Calculations on La3Al2O7 in I4/mmm with DFT (r2SCAN) yield a L* value of 38, an a* (CIELAB colour) of 6, a CIE 1976 b* coordinate of -8 and a CIELAB chroma of 10.

With r2SCAN+rVV10, we obtain for a-SiMgBCaOxNy (Si:Mg:B:Ca = 54:27:10:9, O:N = 77:23) (remark: a learned potential made the glass) a phonon heat capacity Cv(100 K) in the harmonic approximation of 0.260 J/(g K), a phonon heat capacity Cv(150 K) in the harmonic approximation of 0.427 J/(g K), a phonon heat capacity Cv(200 K) in the harmonic approximation of 0.566 J/(g K), a phonon heat capacity Cv(250 K) in the harmonic approximation of 0.680 J/(g K), a phonon heat capacity Cv(300 K) in the harmonic approximation of 0.773 J/(g K) and a phonon heat capacity Cv(400 K) in the harmonic approximation of 0.910 J/(g K).

Calculations on BaCaAs2 in P-6m2 with r2SCAN+rVV10 shifted to the HSE06 gap yield a static refractive index n(0) of 2.74, an electronic contribution to the dielectric constant of 7.53, a n at 589 nm of 3.39, a long-wavelength Δn of 0.590, a birefringence at 589 nm of 1.641 and an optical absorption edge at 1 μm⁻¹ (direct transitions only) of 1.53 eV.

With r2SCAN shifted to the HSE06 gap, we obtain for AgHg2GaS4 in I-42m a static refractive index n(0) of 2.65, an electronic contribution to the dielectric constant of 7.04, a n at 589 nm of 2.79, a long-wavelength Δn of 0.000, a birefringence at 589 nm of 0.065 and an optical absorption edge at 1 μm⁻¹ (direct transitions only) of 1.27 eV.

With hybrid DFT (HSE06), we obtain for InMoO3 in R3c (temperature: 300) (remark: without scattering by spins) a largest eigenvalue of the κl tensor at room temperature (HSE06 + BTE) of 16.63 W m⁻¹ K⁻¹, a HSE06-BTE average κ_lat at room temperature with no isotope scattering of 16.72 W m⁻¹ K⁻¹, an a-axis lattice thermal conductivity at room temperature (BTE, HSE06) of 16.63 W m⁻¹ K⁻¹, a BTE-calculated LTC along the b axis at room temperature using HSE06 of 16.63 W m⁻¹ K⁻¹ and a HSE06 κph(300 K) along the crystallographic c axis from the Peierls–Boltzmann equation of 16.21 W m⁻¹ K⁻¹.

Calculations on Rh3PuO6 in Cmmm with DFT (r2SCAN) yield a N(EF) with SOC of 0.47 per eV per atom.

Calculations on Y5RhAg4 in P4/mmm with DFT (r2SCAN) (remark: metallic, and in good metals electrons carry most of the heat) yield a Pugh ratio (K/G) of 2.74, a compressional wave velocity of 4.08 km s⁻¹, a transverse elastic wave velocity vt of 2.02 km s⁻¹, an average elastic wave velocity vm of 2.27 km s⁻¹, a Debye temp. of 238 K and a lower limit of lattice thermal conductivity of 0.56 W m⁻¹ K⁻¹.

Calculations on AgCu3O2 in R-3m with DFT (r2SCAN) yield a Pugh ratio (K/G) of 9.00, a compressional wave velocity of 3.87 km s⁻¹, a transverse elastic wave velocity vt of 1.20 km s⁻¹, an average elastic wave velocity vm of 1.37 km s⁻¹, a Debye temp. of 169 K and a lower limit of lattice thermal conductivity of 0.60 W m⁻¹ K⁻¹.

With DFT (r2SCAN), we obtain for GdCuAl2 in Cmmm a ρλ along the worst axis of 25.6 ×10⁻¹⁶ Ω m².

With rVV10, we obtain for PdS2Br6 in P-1 a shear modulus (VRH average) of 6.16 GPa, a VRH Young's modulus of 16.58 GPa and a Poisson's ratio (Voigt–Reuss–Hill average) of 0.346.

With DFT (r2SCAN), we obtain for Ni3Pb4 in C2/m (using the Ni3Sn4 cell parameters) a mean nearest-neighbour distance of 2.571 Å and a mean first-shell distance at the Pb site of 2.677 Å.

Calculations on Mn3Cr2Sn(PO4)6 in P1 with hybrid DFT (HSE06) yield a computed VBM–CBM gap of 1.42 eV.

Calculations on CoNi9Zn2 in P4/mmm with DFT (r2SCAN) yield an unscreened free-carrier plasma energy ħω_p of 5.17 eV, a lowest principal unscreened plasma frequency of 4.67 eV, a ħω of the lowest plasmon of 11.21 eV, a LSPR quality factor −ε′/ε″ (λ = 633 nm) of 0.60, a solar absorptance αs (opaque) of 28 % and a T_vis of a 10 nm film of 22 %.

Calculations on ScSiSe3 in R-3 with r2SCAN + spin-orbit coupling yield a hole-band spin splitting of 0.00 meV, a k-linear spin-splitting coefficient of the valence band of 0.00 eV Å, a CB spin splitting of 0.00 meV and a conduction band spin splitting parameter αc of 0.00 eV Å.

With vdW-DF3-opt2, we obtain for D019 Mg3Cd an E_form of -0.08 eV/atom. Measurements on it find a formation enthalpy of -22.6 kJ/mol for Mg3Cd (298 K).

Calculations on Gd2RuO5 in Pnma (bands: pbesol, kelvin: 600) with PBEsol+DMFT on the frontier bands at 600 K yield an instantaneous on-site magnetic moment along a single axis from dynamical mean-field theory applied to the frontier bands of 2.16 μB.

Calculations on PbSn5Te6 in C2/m with PET-OMAD-S (machine-learned potential) yield a shear modulus (VRH average) of 22.24 GPa, a VRH Young's modulus of 57.22 GPa, a Poisson's ratio (Voigt–Reuss–Hill average) of 0.287, a longitudinal wave velocity of the polycrystalline aggregate of 3.281 km s⁻¹, a speed of sound (shear waves, polycrystal) of 1.794 km s⁻¹ and a Debye temperature from elastic constants of 188.9 K.

Calculations on stannite-type Cu2ZnGeS4 (+1.5% shear deformation between [001] and [100]) with DFT (r2SCAN) yield a median of the energy distribution of optical transitions of 5.111 eV, a total energy per atom referenced to zero strain of 0.657 meV/atom and a shear stress τ of 0.765 GPa.

Calculations on CrB4 in Immm (+0.8% biaxial strain in the (001) plane) with hybrid DFT (HSE06) yield a lowest optical phonon frequency at Γ (imaginary shown as negative) of 360.5 1/cm.

Calculations on Co2RhTe6 in C2/m with DFT (r2SCAN) yield an E_form of -0.25 eV/atom.

With r2SCAN + spin-orbit coupling, we obtain for holes in InSbSe3 in Cmc21 (remark: The undoped crystal's own electrons and holes change the coefficient by 10 μV/K or more up to 10¹⁸ per cm³ at 600 K and up to 10¹⁹ at 900 K, and the second set's often at heavier doping and lower temperature too. Those values, of which some even have their sign reversed, hang on the gap, and on giving electrons and holes the same relaxation time. r2SCAN usually makes a gap too narrow. HSE06 gives these bands a gap of 0.58 eV) a maximum PF/τ at room temperature of 11 ×10¹⁰ W/(m K² s), a maximum PF/τ at 600 K of 29 ×10¹⁰ W/(m K² s) and a maximum PF/τ at 900 K of 43 ×10¹⁰ W/(m K² s).

With HSE06+D3, we obtain for a sheet of LuOBr in R-3m (2 ML) a cleavage energy Ecl of 0.19 J/m².

With r2SCAN+D3(BJ), we obtain for ZnMoO4 in C2/c an E_form of -1.93 eV/atom. In the lab, ZnMoO4 (P-1) shows a formation enthalpy of -1.9687 eV/atom.

Calculations on Sc2PtGa in P21/m with DFT (r2SCAN) yield a shear modulus G of 41.5 GPa, an elastic modulus of 108 GPa, a Poisson's ratio of 0.31, a crystal density of 7.85 g/cc, a bulk modulus under hydrostatic loading of 81.1 GPa and a universal elastic anisotropy index of 3.6.